Computed values

GGA-PBEsol predicts that monoclinic Ca₇MgSeSTe₆ in No. 6 (remark: doubtful: the cell and its end members may not have kept one structure) has an enthalpy of mixing ΔH_mix from the Pm end members Mg₈SeSTe₆ and Ca₈SeSTe₆ of -1.773 meV/atom.
HSE06+SOC gives electrons as charge carriers in orthorhombic Ba₅P₂O₂ in No. 46 a maximum PF/τ at room temperature of 4.3 ×10¹⁰ W/(m K² s), a maximum PF/τ at 600 K of 12 ×10¹⁰ W/(m K² s) and a maximum PF/τ at 900 K of 19 ×10¹⁰ W/(m K² s).
r²SCAN+rVV10 gives KAgPu2Cl8 in P2/m an electron DOS effective mass of 19 mₑ, a Nc at room temperature of 2e+21 cm⁻³, a spacing of the two lowest conduction bands in the spin channel of the CBM of 0.15 eV, a hole DOS mass mdh of 32 mₑ, an effective DOS Nv (T = 300 K) of 4.5e+21 cm⁻³ and a separation of the two highest valence bands in the VBM spin channel of 0.09 eV.
r²SCAN predicts that monoclinic SrGe₃S₄ in No. 6 has a stiffness matrix element C46 of -0.3 GPa.
r²SCAN+U predicts that orthorhombic Ca₃Co₂O₇ in No. 36 has a bulk modulus B of 147 GPa.
r²SCAN gives rhombohedral La₃YPt₈ in No. 160 a bulk modulus of 162 GPa.
r²SCAN predicts that tetragonal Fe₆GaGe in No. 123 has a Ge quadrupolar coupling constant CQ (absolute value) of 5.25 MHz and a highest zero-field quadrupole resonance frequency of the Ge nuclei of 0.875 MHz.
r²SCAN gives orthorhombic V₃MnFe₂ in No. 65 a V–Fe nearest-neighbor distance of 2.56 Å and a V–Mn nearest-neighbor distance of 2.58 Å.
r²SCAN gives tetragonal Nb₁₄VRu in No. 123 a Nb–Ru nearest-neighbor distance of 2.80 Å, a Nb–Nb nearest-neighbor distance of 2.81 Å and a Nb–V nearest-neighbor distance of 2.82 Å.
rVV10 gives monoclinic ordered Hf₀.₅Ti₀.₅SeTe in No. 10 (+2% uniaxial strain along [010]) a cell parameter a of 6.485 Å, a b of 3.849 Å, a cell length c of 6.567 Å, a crystal density of 6.489 g/cm^3, a mean nearest-neighbor separation of 2.702 Å and a shortest bond length from Hf to its first coordination sphere of 2.703 Å.
r²SCAN predicts that monoclinic Na₂UTe₂O₁₀ in No. 12 (at 300 K) has a cubic anharmonic force as a percentage of the harmonic force at classical thermal displacements of 15, a % of heat-carrying phonon scattering from 4ph processes of 18 and a 100 × κC/(κP + κC) of 13.
HSE06+SOC gives electrons as charge carriers in tetragonal barium hexafluorophosphate in No. 115 a maximum PF/τ at room temperature of 3.3 ×10¹⁰ W/(m K² s), a maximum PF/τ at 600 K of 9.2 ×10¹⁰ W/(m K² s) and a maximum PF/τ at 900 K of 16 ×10¹⁰ W/(m K² s).
r²SCAN predicts that beta-quartz-type beryllium fluoride has a Be–F nearest-neighbor distance of 1.54 Å.
r²SCAN gives Sc2Mg2AgAu2Zn in P-4m2 a ρλ product along the least favorable axis of 12.6 ×10⁻¹⁶ Ω m².
r²SCAN predicts that orthorhombic TaAl in No. 63 has a bare plasma frequency ωpl of 4.85 eV, an RMS Fermi velocity of 5.59 ×10⁵ m/s, a ρ0 × λ of 13.3 ×10⁻¹⁶ Ω m², a lowest plasma frequency ωp of 4.45 eV, a largest principal plasma frequency of 5.56 eV and a figure of merit ρλ along the optimal transport axis of 10.4 ×10⁻¹⁶ Ω m².
r²SCANh gives Pb4La4Ti7O24 in P-3 (remark: without LO-TO splitting) a top zone-centre optical mode of 805 cm^-1.
DFT-LDA gives tetragonal Ga₂At₃ in No. 141 (+1.5% biaxial strain in the (110) plane) a lowest zone-center optical phonon frequency (negative if imaginary) of -40.39 cm^-1.
r²SCAN predicts that hexagonal Ti₆AlSb₂ in No. 189 has a ρλ product along the least favorable axis of 95.9 ×10⁻¹⁶ Ω m².
r²SCAN gives tetragonal VCu₃Zn₂ in No. 123 a mean Bader charge on vanadium atoms of 0.75 e, a mean Bader charge on copper atoms of -0.34 e and a mean Bader charge on zinc atoms of 0.14 e.
r²SCAN with HSE06 band edges predicts that Be replacing B in rhombohedral Ba₂MgB₆O₁₂ in No. 148 (remark: further charges may be stable) has a number of unpaired electrons per defect of charge 0 of 1 and a number of unpaired electrons per defect of charge -1 of 0.00.
r²SCAN predicts that monoclinic BaZnTi₂O₆ in No. 15 has a me* (14° from [101̄]) of 2.4 mₑ and a me* (8° from [101]) of 4.2 mₑ.
HSE predicts that cubic Be₃ZnSe₄ in No. 215 (at 2.5 GPa) (remark: without LO-TO splitting) has a top zone-centre optical mode of 578 cm^-1.
r²SCAN predicts that orthorhombic thallium(I) perchlorate in No. 62 has a vibrational Helmholtz energy A_vib at 50 K of 77 meV/atom, a vibrational Helmholtz energy A_vib at 100 K of 71 meV/atom, a vibrational Helmholtz energy A_vib at 200 K of 50 meV/atom, a vibrational Helmholtz energy A_vib at 298 K of 22 meV/atom, a vibrational Helmholtz energy A_vib at 600 K of -95 meV/atom and a vibrational Helmholtz energy A_vib at 1000 K of -304 meV/atom.
r²SCAN gives Tl3Lu on amorphous ZrO2 (remark: a learned potential made the glass) a metal work function after separation from the dielectric of 3.35 eV and a rigid work of separation of 1.66 J m-2.
HSE06+SOC predicts that electrons as charge carriers in tetragonal BeSiSb₂ in No. 122 has a peak τ-scaled power factor σS²/τ at room temperature under the constraint abs(S) ≥ 100 μV K⁻¹ of 5.0 ×10¹⁰ W/(m K² s) and a peak τ-scaled power factor σS²/τ at 600 K under the constraint abs(S) ≥ 100 μV K⁻¹ of 21 ×10¹⁰ W/(m K² s).
r²SCAN gives cubic ordered Zr₀.₅Ti₀.₅Co₂ in No. 216 an E_form of -0.22 eV atom⁻¹.
r²SCAN with HSE06 band edges gives a Mg interstitial defect in silicon-I (in the growth that favours it most) (remark: further charges may be stable) a defect formation energy at the valence band maximum (q = +2) of 1.01 eV, a defect formation energy at the valence band maximum (q = +1) of 2.05 eV and a defect formation energy at the valence band maximum (q = 0) of 3.17 eV.
r²SCAN gives Ba5Ag2Au5 in C2/m a mean Bader charge on barium atoms of 1.27 e, a mean Bader charge on silver atoms of -0.49 e and a mean Bader charge on gold atoms of -1.07 e.
r²SCAN+rVV10 predicts that an orthorhombic RuGa₂(001)/cubic Mg₂Sn(111) junction has a work per unit area to separate the interface into two free surfaces of 1.70 J m-2, a smallest cross-interface atomic separation of 2.66 Å and an interfacial dipole of 1.32 eV.
r²SCAN predicts that rhombohedral LaBiO₃ in No. 148 has a hole effective mass mh* in the (001) plane of 1.8 mₑ and a hole mass parallel to the c-axis of 43 mₑ.
HSE06+SOC gives p-type conduction in orthorhombic Sr₂BN₂Cl in No. 62 a maximum PF/τ at room temperature of 13 ×10¹⁰ W/(m K² s).
HSE predicts that a pair made of Na replacing Cd and P replacing Te in cubic cadmium telluride (remark: the host may rearrange around Na_Cd–P_Te(+2); the host may rearrange around Na_Cd–P_Te(0); a lower state of Na_Cd–P_Te(0) may be missing) has a (2+/0) defect level above the top of the valence band of 0.11 eV and a (2+/0) defect level below the bottom of the conduction band of 1.40 eV.